Ag1 As1 Cu2 S4 (I-42m, no. 121), arsenic on the copper site (As_Cu), in the growth environment that most promotes this defect by r²SCAN with HSE06 band edges -> formation energy with Fermi level at valence band top (charge +2) 1.50 eV, formation energy with Fermi level at valence band top (charge 0) 2.01 eV, formation energy with Fermi level at valence band top (charge -1) 2.97 eV, formation energy with Fermi level at valence band top (charge -2) 3.78 eV
triclinic silver dimolybdate, interstitial oxygen (O_i), equilibrated with the crystal's decomposition phases by r²SCAN with HSE06 band edges -> formation energy with Fermi level at valence band top (charge +1) 1.18 eV, formation energy with Fermi level at valence band top (charge 0) 2.07 eV, formation energy with Fermi level at valence band top (charge -1) 3.83 eV, formation energy with Fermi level at valence band top (charge -2) 4.95 eV
Sb1 Se2 (C2/m, no. 12), phosphorus dopant on a selenium site (P_Se), Wyckoff position 4i (0.39, 0, 0.93), at the chemical potential limit that most favours the defect by r²SCAN+rVV10 with HSE06 band edges -> formation energy with Fermi level at valence band top (charge -1) 1.70 eV
magnesium telluride (F-43m, no. 216), iodine dopant on a tellurium site (I_Te), in the growth environment that most promotes this defect by r²SCAN+rVV10 with HSE06 band edges -> formation energy with Fermi level at valence band top (charge +1) -1.53 eV, formation energy with Fermi level at valence band top (charge 0) 1.58 eV, formation energy with Fermi level at valence band top (charge -1) 4.91 eV, formation energy with Fermi level at valence band top (charge -2) 8.90 eV
CdGaAsS (R3m), Si on Ga's site, in the growth that favours it most by r²SCAN with HSE06 band edges -> formation energy with Fermi level at valence band top (charge +1) -0.68 eV, formation energy with Fermi level at valence band top (charge 0) 0.70 eV
sinoite (disilicon dinitride oxide), tungsten dopant on a silicon site (W_Si), in the growth environment that most promotes this defect by r²SCAN with HSE06 band edges -> formation energy with Fermi level at valence band top (charge 0) 4.02 eV, formation energy with Fermi level at valence band top (charge -1) 8.78 eV, formation energy with Fermi level at valence band top (charge -2) 13.88 eV, formation energy with Fermi level at valence band top (charge -3) 19.86 eV, formation energy with Fermi level at valence band top (charge -4) 27.40 eV
Ge1 K4 Se4 (P-43n, no. 218), interstitial selenium (Se_i), in the growth environment that most promotes this defect by r²SCAN+rVV10 with HSE06 band edges -> formation energy with Fermi level at valence band top (charge +2) -0.05 eV, formation energy with Fermi level at valence band top (charge +1) 0.39 eV, formation energy with Fermi level at valence band top (charge 0) 1.09 eV, formation energy with Fermi level at valence band top (charge -1) 4.16 eV, formation energy with Fermi level at valence band top (charge -2) 7.00 eV
Cu(C4H4N2)(SCN) (P21), N vacancy, site 2a at 0.13 0.93 0.42, in equilibrium with the phases into which the crystal would decompose by r²SCAN+rVV10 with HSE06 band edges -> formation energy with Fermi level at valence band top (charge -1) 1.21 eV
Cu1 F1 S1 Sr1 (P4/nmm, no. 129), fluorine on the sulfur site (F_S), in the growth environment that most promotes this defect by r²SCAN with HSE06 band edges -> formation energy with Fermi level at valence band top (charge +1) 1.05 eV, formation energy with Fermi level at valence band top (charge 0) 2.66 eV, formation energy with Fermi level at valence band top (charge -1) 3.84 eV
SiS2 (P21/c), O on S's site, site 4e at 0.25 0.14 0.49, in the growth that favours it most by r²SCAN+rVV10 with HSE06 band edges -> formation energy with Fermi level at valence band top (charge +1) 0.29 eV, formation energy with Fermi level at valence band top (charge 0) 0.47 eV, formation energy with Fermi level at valence band top (charge -2) 9.10 eV
Ca4MgSi2N6 (Fddd), N vacancy, site 16f at 0.12 0.49 0.12, in the growth that favours it most by r²SCAN with HSE06 band edges -> formation energy with Fermi level at valence band top (charge +3) -1.99 eV, formation energy with Fermi level at valence band top (charge +2) -1.69 eV, formation energy with Fermi level at valence band top (charge +1) -1.02 eV, formation energy with Fermi level at valence band top (charge 0) 1.64 eV, formation energy with Fermi level at valence band top (charge -1) 5.08 eV
wurtzite beryllium telluride, lithium dopant on a beryllium site (Li_Be), in the growth environment that most promotes this defect by r²SCAN with HSE06 band edges -> formation energy with Fermi level at valence band top (charge 0) 1.16 eV, formation energy with Fermi level at valence band top (charge -1) 1.28 eV
bismuth diselenide (C2/m, no. 12), fluorine dopant on a selenium site (F_Se), Wyckoff position 4i (0.31, 0, 0.38), at the chemical potential limit that most favours the defect by r²SCAN+rVV10 with HSE06 band edges -> formation energy with Fermi level at valence band top (charge +1) 0.18 eV, formation energy with Fermi level at valence band top (charge 0) 0.97 eV, formation energy with Fermi level at valence band top (charge -1) 2.00 eV
double perovskite Ba2YSbO6, magnesium dopant on an yttrium site (Mg_Y), in the growth environment that most promotes this defect by r²SCAN with HSE06 band edges -> formation energy with Fermi level at valence band top (charge 0) 0.98 eV, formation energy with Fermi level at valence band top (charge -1) 1.82 eV
N2 Sr1 Ti1 (P4/nmm, no. 129), hydrogen at an interstitial site (H_i), in the growth environment that most promotes this defect by r²SCAN with HSE06 band edges -> formation energy with Fermi level at valence band top (charge +1) -0.60 eV, formation energy with Fermi level at valence band top (charge 0) 1.35 eV, formation energy with Fermi level at valence band top (charge -1) 3.56 eV
In6 O12 Te1 (R-3, no. 148), interstitial tellurium (Te_i), in the growth environment that most promotes this defect by r²SCAN with HSE06 band edges (remark: further charges may be stable) -> formation energy with Fermi level at valence band top (charge +2) 1.59 eV